DFT results

PET-MAD-S 1.6 (machine-learned potential) run on MgCdTe2 (Pm) finished: volume of the conventional unit cell (8 atoms) = 280.9 Å³, volume per atom = 35.11 Å³
PET-OMAD-S (machine-learned potential) run on cubic SrSi2 (P4_332) finished: volume of the conventional unit cell (Z = 4) = 273.3 Å³, volume per atom = 22.78 Å³
SevenNet-0 (machine-learned potential) run on tetragonal TaMoCo6 (I4mm) finished: volume of the conventional unit cell = 190.1 Å³, number of atoms in the cell = 16
DFT-HSE06 run on rhombohedral NbWTi2C4 (R3m) finished: volume of the conventional unit cell (hexagonal axes) = 246.9 Å³, number of atoms in the cell = 24
r²SCAN+U run on rhombohedral CoHfF6 (R-3) finished: volume of the conventional unit cell (hexagonal axes) = 355.9 Å³, number of atoms in the cell = 24
PBE0 run on orthorhombic BaHfF6 (Cmme) finished: volume of the conventional unit cell (Z = 4) = 481.9 Å³
DFT (LDA) run on cubic PuPt2 (Fd-3m) finished: volume of the conventional unit cell (Z = 8) = 429.0 Å³
DFT-r2SCAN run on trigonal B2NP (P3m1) finished: volume of the conventional unit cell (Z = 1) = 35.14 Å³, volume per atom = 8.785 Å³